1. tetragonal AlInP2 (100) [zincblende (110)] deposited on hexagonal ZnS (10-10) [4H polytype]: r2SCAN+rVV10 work of interfacial separation 0.65 J m⁻², shortest distance across the interface 2.32 Å, interfacial dipole energy -0.34 eV
2. P4/nmm Bi2OS2(001) on I41/amd HfSiO4(100): r2SCAN+rVV10 work of interfacial separation 0.533 J m⁻², shortest distance across the interface 2.74 Å, interfacial dipole energy -0.273 eV
3. rhombohedral Sb (0001) deposited on cubic SiGe (110): r2SCAN+rVV10 (remark: this method failed a lab check: work of separation) work of interfacial separation 0.86 J m⁻²
4. orthorhombic ZnSb (010) deposited on rhombohedral KNdTe2 (0001): r2SCAN+rVV10 work of interfacial separation 0.27 J m⁻², shortest distance across the interface 3.42 Å, interfacial dipole energy 1.65 eV
5. hexagonal NiSb (10-11) deposited on cubic SiC2N4 (110): r2SCAN+rVV10 (remark: this method failed a lab check: work of separation) work of interfacial separation 0.538 J m⁻²
6. monoclinic XeF3 (010) deposited on tetragonal BaTiO3 (100): r2SCAN+rVV10 work of interfacial separation 0.960 J m⁻², shortest distance across the interface 1.82 Å, interfacial dipole energy 0.170 eV
7. cubic YP (100) deposited on rhombohedral MoS2 (0001): r2SCAN+rVV10 (remark: this method failed a lab check: work of separation) work of interfacial separation 0.435 J m⁻²
8. cubic ZnS (110) deposited on c-BN (110): r2SCAN+rVV10 work of interfacial separation 0.210 J m⁻², shortest distance across the interface 2.05 Å, interfacial dipole energy -0.304 eV
9. Ta (110)/Sr-terminated SrHfO3 (101) stack: r2SCAN+rVV10 (remark: this method failed a lab check: a work of adhesion's change between two substrates) work of separation (WoS) 1.42 J m⁻², work of adhesion (limited to the metal's work of cohesion) 1.42 J m⁻², Young's contact angle 120 deg
10. tetragonal HgCdTe2 (100) [zincblende (110)] deposited on tetragonal InGaSb2 (100) [zincblende (110)], lattice match 3: r2SCAN+rVV10 work of separation (WoS) 0.93 J m⁻², minimum film–substrate interatomic distance 2.77 Å, dipole at the interface 0.03 eV
11. hexagonal Zr5Si3 (0001) deposited on rhombohedral Bi2Te3 (0001): r2SCAN+rVV10 (remark: this method failed a lab check: work of separation) work of interfacial separation 1.98 J m⁻²
12. β-TeO3 (0001) deposited on hexagonal WSe2 (0001): r2SCAN+rVV10 work of interfacial separation 0.638 J m⁻², shortest distance across the interface 1.68 Å, interfacial dipole energy 3.05 eV
13. CuPd(110) on WO3(−101) (monoclinic tungsten trioxide structure): r2SCAN+rVV10 (remark: this method failed a lab check: a work of adhesion's change between two substrates) work of separation (WoS) 0.66 J m⁻², work of adhesion (limited to the metal's work of cohesion) 0.66 J m⁻², Young's contact angle 131 deg
14. hexagonal CdS (10-10) deposited on zinc-blende AlSb (110): r2SCAN+rVV10 work of interfacial separation 0.535 J m⁻², shortest distance across the interface 2.34 Å, interfacial dipole energy 0.354 eV
15. hexagonal Ru (10-10) deposited on orthorhombic Bi2TeO5 (100): r2SCAN+rVV10 (remark: this method failed a lab check: work of separation) work of interfacial separation 1.34 J m⁻²
16. cubic HfN (100) deposited on cubic RuSi (100): r2SCAN+rVV10 (remark: this method failed a lab check: work of separation) work of interfacial separation 3.70 J m⁻²
17. tetragonal ZnSiAs2 (110) deposited on tetragonal InGaP2 (112) [zincblende (110)], lattice match 3: r2SCAN+rVV10 work of separation (WoS) 1.80 J m⁻², minimum film–substrate interatomic distance 2.28 Å, dipole at the interface 0.13 eV
18. Pm-3m PdCu3(100) on P63/mmc Mg(10-10): r2SCAN+rVV10 work of interfacial separation 3.03 J m⁻², shortest distance across the interface 2.49 Å, work function difference (PdCu3 minus Mg) 1.36 eV
19. rock-salt MgO (100) deposited on tetragonal InGaP2 (001) [zincblende (100)], lattice match 2: r2SCAN+rVV10 work of interfacial separation 0.772 J m⁻², shortest distance across the interface 1.99 Å, interfacial dipole energy -1.80 eV
20. Al (001)/YF3 (001) stack: r2SCAN+rVV10 (remark: this method failed a lab check: a work of adhesion's change between two substrates) work of separation (WoS) 0.53 J m⁻², work of adhesion (limited to the metal's work of cohesion) 0.53 J m⁻², Young's contact angle 124 deg
21. half-Heusler YPtSb (110) deposited on tetragonal MnF2 (100): r2SCAN+rVV10 work of interfacial separation 0.98 J m⁻², shortest distance across the interface 2.26 Å, interfacial dipole energy -1.20 eV
22. Pnna BiTaO4(010) on P21 HfZrO4(10-2) [ferroelectric hafnia (210)]: r2SCAN+rVV10 work of interfacial separation 1.36 J m⁻², shortest distance across the interface 2.05 Å, interfacial dipole energy -1.21 eV
23. trigonal Ta2C (0001) deposited on rhombohedral Y2C (0001): r2SCAN+rVV10 work of interfacial separation 3.10 J m⁻², shortest distance across the interface 3.16 Å, work function difference (Ta2C minus Y2C) 1.04 eV
24. P-3m1 PtS2(0001) on P3121 GaAsO4(0001): r2SCAN+rVV10 work of interfacial separation 0.408 J m⁻², shortest distance across the interface 2.38 Å, interfacial dipole energy -0.842 eV
25. tetragonal CrO2 (100) deposited on cubic YPo (100): r2SCAN+rVV10 work of interfacial separation 3.38 J m⁻², shortest distance across the interface 1.97 Å, work function difference (CrO2 minus YPo) 3.08 eV
26. tetragonal TiAl3 (112) deposited on fcc Ni (100), lattice match 3: r2SCAN+rVV10 work of interfacial separation 4.46 J m⁻², shortest distance across the interface 2.28 Å, work function difference (TiAl3 minus Ni) -0.854 eV
27. tetragonal Sr2TiO4 (001) deposited on rock-salt LiF (100): r2SCAN+rVV10 work of interfacial separation 0.656 J m⁻², shortest distance across the interface 1.93 Å, interfacial dipole energy -0.757 eV
28. rhombohedral MgTiO3 (0001) deposited on rhombohedral Bi2Te3 (0001): r2SCAN+rVV10 work of interfacial separation 0.350 J m⁻², shortest distance across the interface 3.05 Å, interfacial dipole energy 0.304 eV
29. Pbam PbZrO3(100) on F-43m CdS(110), fit 2: r2SCAN+rVV10 work of interfacial separation 0.599 J m⁻², shortest distance across the interface 2.24 Å, interfacial dipole energy -0.604 eV
30. hexagonal YGa2 (10-11) deposited on MAX-phase Ti2AlN (0001): r2SCAN+rVV10 work of interfacial separation 3.26 J m⁻², shortest distance across the interface 2.56 Å, work function difference (YGa2 minus Ti2AlN) -0.720 eV
31. tetragonal CuAl2 (101) deposited on monoclinic ZrO2 (111): r2SCAN+rVV10 (remark: this method failed a lab check: work of separation) work of interfacial separation 1.36 J m⁻²
32. orthorhombic Si2N2O (100) deposited on zinc-blende ZnTe (110): r2SCAN+rVV10 work of interfacial separation 0.90 J m⁻², shortest distance across the interface 1.84 Å, interfacial dipole energy 0.75 eV